When C26H26Cd2N4O10 [P-1] is calculated with HSE06, the computed minimum vertical gap between the valence and conduction bands is 4.37 eV and the computed band gap including spin-orbit coupling is 4.35 eV.
When In5SbTe4 [I4/mmm] is calculated with r²SCAN+rVV10, the V/N is 29.2 Å³/atom.
We ran r²SCAN shifted to the HSE06 gap on MgFeB14 [Imma] and found that its long-wavelength limit of the optical refractive index n∞ is 3.30, its optical dielectric constant is 10.9, its index of refraction at 589 nm is 3.93, its long-wavelength refractive-index anisotropy is 0.182, its Δn at 589 nm is 0.495 and its energy at which direct absorption first reaches 1 per micrometre is 1.81 eV.
When Sb4S3 [R-3m] is calculated with HSE06+D3(BJ) (remark: doubtful: it includes the strain energy of another functional's geometry), the formation energy from the elements is -0.17 eV per atom.
We ran HSE06 on Fe3Ga2Si3 [P-1] and found that its computed minimum vertical gap between the valence and conduction bands is 0.52 eV.
We ran r²SCAN+SOC on AgBSe2 [I-42d] and found that its computed Eg is 2.10 eV.
We ran r²SCAN on migration of the Ge_Ga–V_Ga pair in GaAs [F-43m] (zinc-blende, -2 charge state) and found that its energy barrier for three-dimensional migration is 2.24 eV and its highest saddle-point energy for solute jumps is 2.24 eV.
We ran AM05 on Ru3Co3Ni2 [Immm] and found that its mean density of states in a window of roughly ±0.2 eV centred on EF is 1.438 states/eV per atom, its DOS spin polarization near EF is -10.86 % and its largest local spin magnetic moment μ_spin is 0.880 Bohr magnetons.
When LiMn2FeO4 [I-42m] is calculated with r²SCAN+U, the incompressibility is 100 GPa.
When GaTaO4 [I41md] is calculated with r²SCAN, the formation energy from the elements is -2.65 eV per atom.
When the (001) surface of KGeTe3 [P-1] (19.6 Å film) is calculated with HSEsol+SOC, the surface IP is 3.81 eV.
When Sc3Rh2In [P4/mmm] is calculated with r²SCAN, the interband part of Im ε(ω) at a photon energy of 0.5 eV is 64, the interband part of Im ε(ω) at a photon energy of 0.75 eV is 53, the interband part of Im ε(ω) at a photon energy of 1 eV is 32, the interband part of Im ε(ω) at a photon energy of 1.25 eV is 21, the interband part of Im ε(ω) at a photon energy of 1.5 eV is 16 and the interband part of Im ε(ω) at a photon energy of 2 eV is 14.
We ran r²SCAN+rVV10 on La6AsSe2S3 [C2/m] and found that its daylight transmission at 10 nm thickness is 76 %, its hyperbolic window width is 0.00 eV and its average interband contribution to Im(ε) in the 800–2500 nm range is 11.
We ran mTASK on ordered HfS0.5Se1.5 [Pm] and found that its reciprocal of the direction-averaged inverse hole effective mass is 0.335 m₀.
We ran r²SCAN+rVV10 on a (112)-oriented surface of BeGeP2 [I-42d] (remark: may be polar) and found that its surface energy σ is 1.48 J m-2.
When Mn5O9F [P1] is calculated with r²SCAN+U+rVV10, the shear modulus μ is 48.9 GPa, the Young's modulus is 120 GPa, the Poisson ratio is 0.23, the crystal density is 4.54 g/cm³, the B is 44.4 GPa and the universal anisotropy index A^U is 10.